Computed values

* Ca₂GaMnS₅ (Cmc2₁, No. 36): DFT (r2SCAN) B/G 1.92, longitudinal elastic wave velocity (vl) 5.18 km/s, transverse speed of sound 2.87 km/s, average acoustic velocity 3.20 km/s, Debye characteristic temperature 346 K, glass limit of κ_lat 0.80 W/(m·K)
* Ba2MnO3 (C2/c): r²SCAN+U B/G 2.10, longitudinal elastic wave velocity (vl) 4.58 km/s, transverse speed of sound 2.48 km/s, average acoustic velocity 2.76 km/s, Debye characteristic temperature 315 K, glass limit of κ_lat 0.78 W/(m·K)
* Ba2ZrMoO6 (I4/mmm): r²SCAN+U B/G 1.90, longitudinal elastic wave velocity (vl) 6.64 km/s, transverse speed of sound 3.69 km/s, average acoustic velocity 4.11 km/s, Debye characteristic temperature 505 K, glass limit of κ_lat 1.3 W/(m·K)
* PbPd₂Pr₂ (P4/mbm, No. 127): DFT (r2SCAN) (remark: metallic, and in good metals electrons carry most of the heat) B/G 2.79, longitudinal elastic wave velocity (vl) 3.55 km/s, transverse speed of sound 1.75 km/s, average acoustic velocity 1.96 km/s, Debye characteristic temperature 201 K, glass limit of κ_lat 0.46 W/(m·K)
* IrLaO₆Rh (P-31c, No. 163): DFT (r2SCAN) B/G 3.29, longitudinal elastic wave velocity (vl) 5.37 km/s, transverse speed of sound 2.50 km/s, average acoustic velocity 2.81 km/s, Debye characteristic temperature 352 K, glass limit of κ_lat 1.0 W/(m·K)
* Al₅Sc₂Zn (Pbam, No. 55): DFT (r2SCAN) (remark: metallic, and in good metals electrons carry most of the heat) B/G 1.18, longitudinal elastic wave velocity (vl) 7.45 km/s, transverse speed of sound 4.71 km/s, average acoustic velocity 5.18 km/s, Debye characteristic temperature 601 K, glass limit of κ_lat 1.4 W/(m·K)
* Ba4IrCuZn2 (P-6m2): r²SCAN+rVV10 (remark: metallic, and in good metals electrons carry most of the heat) B/G 3.34, longitudinal elastic wave velocity (vl) 2.28 km/s, transverse speed of sound 1.05 km/s, average acoustic velocity 1.19 km/s, Debye characteristic temperature 107 K, glass limit of κ_lat 0.22 W/(m·K)
* K₄Nb₂O₂₃Si₈ (P-1, No. 2): DFT (r2SCAN) B/G 1.37, longitudinal elastic wave velocity (vl) 5.95 km/s, transverse speed of sound 3.62 km/s, average acoustic velocity 4.00 km/s, Debye characteristic temperature 488 K, glass limit of κ_lat 1.2 W/(m·K)
* Cr₂F₁₂Mg (P-1, No. 2): r²SCAN+U+rVV10 B/G 1.41, longitudinal elastic wave velocity (vl) 3.59 km/s, transverse speed of sound 2.17 km/s, average acoustic velocity 2.40 km/s, Debye characteristic temperature 314 K, glass limit of κ_lat 0.85 W/(m·K)
* GeLa₂S (I4₁/amd, No. 141): r²SCAN+rVV10 (remark: metallic, and in good metals electrons carry most of the heat) B/G 1.67, longitudinal elastic wave velocity (vl) 4.68 km/s, transverse speed of sound 2.70 km/s, average acoustic velocity 3.00 km/s, Debye characteristic temperature 294 K, glass limit of κ_lat 0.61 W/(m·K)
* Co₂K₆O₇ (P2₁/c, No. 14): r²SCAN+U B/G 2.04, longitudinal elastic wave velocity (vl) 4.76 km/s, transverse speed of sound 2.59 km/s, average acoustic velocity 2.89 km/s, Debye characteristic temperature 328 K, glass limit of κ_lat 0.80 W/(m·K)
* FeRh₂Sn (I4/mmm, No. 139): DFT (r2SCAN) (remark: metallic, and in good metals electrons carry most of the heat) B/G 2.38, longitudinal elastic wave velocity (vl) 5.44 km/s, transverse speed of sound 2.82 km/s, average acoustic velocity 3.16 km/s, Debye characteristic temperature 382 K, glass limit of κ_lat 1.0 W/(m·K)
* PRh₆Sc₂ (Fm-3m, No. 225): DFT (r2SCAN) (remark: metallic, and in good metals electrons carry most of the heat) B/G 3.13, longitudinal elastic wave velocity (vl) 5.67 km/s, transverse speed of sound 2.68 km/s, average acoustic velocity 3.02 km/s, Debye characteristic temperature 363 K, glass limit of κ_lat 1.0 W/(m·K)
* AsKMn (P4/nmm, No. 129): r²SCAN+rVV10 B/G 1.52, longitudinal elastic wave velocity (vl) 3.98 km/s, transverse speed of sound 2.36 km/s, average acoustic velocity 2.61 km/s, Debye characteristic temperature 269 K, glass limit of κ_lat 0.58 W/(m·K)
* Mn₁₁O₁₆Zn (C222, No. 21): r²SCAN+U B/G 2.76, longitudinal elastic wave velocity (vl) 6.63 km/s, transverse speed of sound 3.28 km/s, average acoustic velocity 3.68 km/s, Debye characteristic temperature 490 K, glass limit of κ_lat 1.5 W/(m·K)
* As₃Ca₂CuZn₂ (P6₃/mmc, No. 194): DFT (r2SCAN) B/G 1.55, longitudinal elastic wave velocity (vl) 4.98 km/s, transverse speed of sound 2.93 km/s, average acoustic velocity 3.25 km/s, Debye characteristic temperature 354 K, glass limit of κ_lat 0.81 W/(m·K)